First-principles data

Calculations on CuIn2Al3O8 [Cm] with BLYP yield a magnetic moment per formula unit of 0.12 μB.
Calculations on rhombohedral MgAl4ON4 [R3m, #160] with HSE06+D3 yield a magnetic moment of 0.00 μB per formula unit.
Calculations on tetragonal U2Pd2Sn [P4/mbm, #127] with DFT-r2SCAN (remark: doubtful: the cell isn't fully relaxed; other calculations of this phase find no net moment) yield a net magnetic moment of 5.37 μB/formula unit.
With DFT-PBEsol, we obtain for tetragonal Sc3Ir4Al [P4/mmm, #123] a net magnetic moment of 0.00 μB/formula unit.
Calculations on rhombohedral Ba4HfSn2RuO12 [R-3m, #166] with mBJ (remark: another spin order may be lower) yield a net moment of 2.0 μB/formula unit.
Calculations on Hf2Pt2InSb [I-42d] with DFT-r2SCAN yield a total spin moment of 0.00 μB per formula unit.
Calculations on rhombohedral Ag8MnO6 [R-3, #148] with DFT-r2SCAN (remark: another spin order may be lower) yield a magnetic moment per formula unit of 2.91 μB.
With DFT-r2SCAN, we obtain for hexagonal TiVGeC [P6_3mc, #186] a total magnetic moment of 0.47 μB per formula unit.
Calculations on Y2RuO5 [Pnma] with DFT-r2SCAN yield a magnetic moment of 0.00 μB/formula unit.
Calculations on monoclinic SrFeVF10 [Pc, #7] with PBE+U yield a magnetic moment of 0.00 μB/formula unit.
Calculations on tetragonal La4Ti2MgZnN2 [I4/mmm, #139] with r2SCAN+rVV10 (remark: another spin order may be lower) yield a magnetic moment of 3.13 μB per formula unit.
Calculations on hexagonal La10Ga3Sb3 [P-62m, #189] with DFT-r2SCAN yield a magnetic moment per formula unit of 5.40 μB.
With DFT-r2SCAN, we obtain for trigonal Ti9CdTlB16 [P3m1, #156] a net magnetic moment of 0.00 μB per formula unit.
Calculations on hexagonal LaNiPt4 [P6/mmm, #191] with DFT-r2SCAN (remark: the magnetic order is undecided) yield a net magnetic moment of 0.49 μB/formula unit.
With DFT-r2SCAN, we obtain for β-V3S a total magnetic moment of 0.00 μB per formula unit.
Calculations on hexagonal NH4MnBr3 [P6_3, #173] with r2SCAN+U+rVV10 yield a net moment per formula unit of 0.00 μB.
Calculations on rhombohedral alite (Ca3SiO5) with DFT-r2SCAN yield a net magnetic moment of 0.00 μB per formula unit.
With DFT-r2SCAN, we obtain for monoclinic V2Cr2C3 [C2/m, #12] a total magnetization per formula unit of 0.00 Bohr magnetons.
With DFT-r2SCAN, we obtain for CaAg2 [Fd-3m] a total spin moment per formula unit of 0.00 μB.
With DFT-PBEsol, we obtain for tetragonal NiPd6Sn [P4/mmm, #123] a total spin moment of 0.00 μB/formula unit.
With DFT-r2SCAN, we obtain for CaGd2O4 [Pnma] a net magnetic moment of 0.00 μB per formula unit.
With DFT-r2SCAN, we obtain for orthorhombic ReCoOsB2 [Imm2, #44] a net moment per formula unit of 0.00 μB.
With DFT-r2SCAN, we obtain for FeO2 [P42/mnm] a magnetic moment of 0.00 μB/formula unit.
Calculations on Ca4Ni6SO16 [Fmm2] with PBE+U yield a total magnetic moment per formula unit of 0.00 μB.